I<sub>2</sub>O<sub>8</sub>Pu in P2<sub>1</sub>/c, no. 14
functional: r2SCAN+rVV10 shifted to the HSE06 gap
refractive index at long wavelengths: 2.03
electronic permittivity: 4.13
refractive index at 589 nm: 2.09
birefringence at long wavelengths: 0.151
birefringence at 589 nm: 0.176
Abbe number: 22

Cs4CuGe2O7 in P-1
functional: r2SCAN shifted to the HSE06 gap
refractive index at long wavelengths: 1.65
electronic permittivity: 2.71
refractive index at 589 nm: 1.67
birefringence at long wavelengths: 0.061
birefringence at 589 nm: 0.069
Abbe number: 46